[r2SCAN] LiTmSiO4 (Pnma): centroid of the Li-projected phonon DOS = 289 cm^-1, centroid of the Tm-projected phonon DOS = 140 cm^-1, centroid of the Si-projected phonon DOS = 590 cm^-1, centroid of the O-projected phonon DOS = 481 cm^-1
[r2SCAN] Sr4Zn6F19 (I23): phonon band center = 214 cm^-1, Debye temperature from the mean lattice vibrational frequency = 410 K, maximum phonon gap width Δω_max = 0 cm^-1, zero-point energy correction = 39.7 meV atom⁻¹, isochoric specific heat capacity (298 K) = 0.592 J g⁻¹ K⁻¹
[r2SCAN] Rh2Al9 (P21/c): centroid of the Rh-projected phonon DOS = 181 cm^-1, centroid of the Al-projected phonon DOS = 244 cm^-1
[r2SCAN] GaCrS3 (Pnma): centroid of the Ga-projected phonon DOS = 185 cm^-1, centroid of the Cr-projected phonon DOS = 232 cm^-1, centroid of the S-projected phonon DOS = 270 cm^-1
[r2SCAN] Ca3IrO6 (P21/c): centroid of the Ca-projected phonon DOS = 217 cm^-1, centroid of the Ir-projected phonon DOS = 200 cm^-1, centroid of the O-projected phonon DOS = 413 cm^-1
[r2SCAN+rVV10] Rb2PtCl6 (Fm-3m): centroid of the Rb-projected phonon DOS = 69 cm^-1, centroid of the Pt-projected phonon DOS = 153 cm^-1, centroid of the Cl-projected phonon DOS = 187 cm^-1
[r2SCAN] MgZn2F6 (P42/mnm): centroid of the Mg-projected phonon DOS = 344 cm^-1, centroid of the Zn-projected phonon DOS = 191 cm^-1, centroid of the F-projected phonon DOS = 298 cm^-1
[r2SCAN+rVV10] C12H22N2O2S2 (P-1): centroid of the C-projected phonon DOS = 814 cm^-1, centroid of the H-projected phonon DOS = 1677 cm^-1, centroid of the O-projected phonon DOS = 480 cm^-1, centroid of the N-projected phonon DOS = 793 cm^-1, centroid of the S-projected phonon DOS = 270 cm^-1
[r2SCAN] Cu2ZnO4 (Fd-3m): phonon band center = 365 cm^-1, Debye temperature from the mean lattice vibrational frequency = 699 K, maximum phonon gap width Δω_max = 35 cm^-1, zero-point energy correction = 67.8 meV atom⁻¹, isochoric specific heat capacity (298 K) = 0.518 J g⁻¹ K⁻¹
[r2SCAN+rVV10] HgCdTeSe (R3m): centroid of the Hg-projected phonon DOS = 61 cm^-1, centroid of the Cd-projected phonon DOS = 92 cm^-1, centroid of the Te-projected phonon DOS = 112 cm^-1, centroid of the Se-projected phonon DOS = 138 cm^-1
[r2SCAN] Tm2O3 (Ia-3): centroid of the Tm-projected phonon DOS = 149 cm^-1, centroid of the O-projected phonon DOS = 428 cm^-1
[r2SCAN] BaPtO3 (P63mc): centroid of the Ba-projected phonon DOS = 91 cm^-1, centroid of the Pt-projected phonon DOS = 192 cm^-1, centroid of the O-projected phonon DOS = 437 cm^-1
[r2SCAN] Ba2AgSbO6 (I4/m): centroid of the Ag-projected phonon DOS = 193 cm^-1, centroid of the Ba-projected phonon DOS = 102 cm^-1, centroid of the Sb-projected phonon DOS = 222 cm^-1, centroid of the O-projected phonon DOS = 364 cm^-1
[r2SCAN+rVV10] C3H5Cl3MnN2 (C2/c): centroid of the Mn-projected phonon DOS = 145 cm^-1, centroid of the C-projected phonon DOS = 846 cm^-1, centroid of the N-projected phonon DOS = 788 cm^-1, centroid of the H-projected phonon DOS = 1643 cm^-1, centroid of the Cl-projected phonon DOS = 158 cm^-1
[r2SCAN+U] 9R-BaMnO3 (R-3m): centroid of the Ba-projected phonon DOS = 105 cm^-1, centroid of the Mn-projected phonon DOS = 332 cm^-1, centroid of the O-projected phonon DOS = 417 cm^-1
[r2SCAN+U] YCr(BO3)2 (R-3): centroid of the Y-projected phonon DOS = 168 cm^-1, centroid of the Cr-projected phonon DOS = 321 cm^-1, centroid of the B-projected phonon DOS = 899 cm^-1, centroid of the O-projected phonon DOS = 518 cm^-1